First-principles data

| crystal | symmetry | case | method | remark | result |
|---|---|---|---|---|---|
| Li$_4$P$_2$S$_6$ | No. 164 | hole transport | r2SCAN+SOC | - | (PF/τ)_max (300 K) 8.1 ×10¹⁰ W/(m K² s); (PF/τ)_max (600 K) 18 ×10¹⁰ W/(m K² s); (PF/τ)_max (900 K) 24 ×10¹⁰ W/(m K² s) |
| CaNiSn | C2/m | - | r²SCAN | - | first-neighbor distance r(Ni–Sn) 2.50 Å; first-neighbor distance r(Ca–Ni) 2.73 Å |
| Ca$_5$As$_3$O$_{14}$ | No. 176 | - | r²SCAN | - | average volume per atom 13.1 Å³/atom |
| Hf$_2$Mg$_2$Sc$_3$ | No. 65 | - | r²SCAN | - | average Bader volume per Sc atom 18.3 Å3; average Bader volume per Mg atom 22.6 Å3; average Bader volume per Hf atom 32.1 Å3 |
| Nb$_3$SBrCl$_6$ | No. 156 | - | HSE | - | calculated band gap 1.71 eV |
| (001) PtGd$_2$ surface | No. 62 | - | RPBE | - | RPBE ΔE$_{ads}$(*H) -0.55 eV |
| (10$\bar{1}$0) Al$_3$Cu$_2$PtZr$_3$ surface | No. 189 | 22.7 Å film | GGA-PBEsol | - | E$_{surf}$ 2.29 J m⁻² |
| amorphous Si78C22 at 2.515 g/cm³ | - | - | r2SCAN+rVV10 | a learned potential made the glass | pressure P -2.6 GPa |
| TiNiF$_6$ | No. 225 | - | r2SCAN+U | - | density ρ 3.18 g/cm3 |
| PtW$_4$Ta$_5$ | No. 123 | - | r²SCAN | - | density of electronic states at ε$_F$ 0.57 per eV per atom |
| Bi2O2S | Pnnm | neutral S vacancy, S-rich | r²SCAN | - | unrelaxed defect formation energy 2.61 eV; total moment difference (final − initial) 0.0 Bohr magnetons |
| Tl$_2$HSBr | No. 11 | +2% uniaxial strain along [100] | GGA-PBEsol | - | static relative permittivity 30.6 |
| non-crystalline La$_{0.5}$Hf$_{0.4}$Bi$_{0.1}$O$_{1.7}$ | - | - | r2SCAN+rVV10 | a learned potential made the glass | glass-limit thermal conductivity at 300 K from Cahill's formula 0.73 W m-1 K-1; κ$_{min}$ (Cahill-Pohl, high-T limit) 0.78 W m-1 K-1; longitudinal wave velocity 4.26 km/s; transverse sound velocity v$_t$ 2.19 km/s |
| Al$_2$CO | No. 115 | -2% biaxial strain in the (001) plane | GGA-PBEsol | - | frequency of the lowest Γ-point optical mode (negative values denote imaginary frequencies) 290.3 1/cm; lattice thermal conductivity at 300 K, averaged over x, y and z 58.36 W m-1 K-1; lattice thermal conductivity perpendicular to the c axis at 300 K 64.66 W m-1 K-1; κ$_{ph}$ ∥ c at 300 K 45.77 W m-1 K-1; average lattice thermal conductivity of the isotopically pure crystal at 300 K 58.49 W m-1 K-1 |
| M'-fergusonite TaHoO$_4$ | - | - | r²SCAN | - | hole effective mass at 36 degrees from the crystallographic c direction 1.3 mₑ; m$_h$* along b 3.2 mₑ; m* of holes at 36° from the normal to (100) 4.1 mₑ |
| Mo$_3$W$_2$V$_2$ | No. 12 | - | r²SCAN | - | CIE 1976 lightness 81; color coordinate a* 1; CIELAB b* (+ yellow, − blue) 1; chroma C* 2 |
| AuPtHf | No. 107 | - | r²SCAN | - | reflectivity for light of wavelength 450 nm 45 %; reflectivity for light of wavelength 550 nm 38 %; reflectivity for light of wavelength 633 nm 34 %; reflectivity for light of wavelength 650 nm 35 % |
| W$_6$Y$_3$Sr$_4$Ba$_2$N$_{18}$ | No. 139 | - | r²SCAN | - | magnetization M 0.00 μ_B/atom |
| Cd$_2$ZnHgTe$_4$ | No. 25 | - | GGA-PBEsol | - | incompressibility 43 GPa |
| AuIrV$_6$ | No. 200 | - | optB88-vdW | - | electronic density of states near the Fermi level (within about 0.2 eV) 1.131 states/eV per atom |
| Au$_4$Sr$_2$Ba | No. 122 | - | r²SCAN | - | CIE 1976 lightness 58; color coordinate a* 3; CIELAB b* (+ yellow, − blue) -9; chroma C* 10 |
| NpKTe$_2$ | No. 166 | - | r2SCAN+rVV10 | - | band center ε_5s − E$_{VBM}$ of occupied Te states -10.77 eV; Te 5p PDOS per atom integrated over occupied states 4.7; band center ε_5p − E$_{VBM}$ of occupied Te states -2.38 eV |
| Zn2(SeO3)F2 | Pnma | at 600 K | r²SCAN | - | cutoff frequency for 50% of the phonon heat transport 55 1/cm; cutoff frequency for 90% of the phonon heat transport 278 1/cm |
| TiZr$_3$Te$_4$ | No. 31 | - | r²SCAN | - | formation energy -0.94 eV per atom |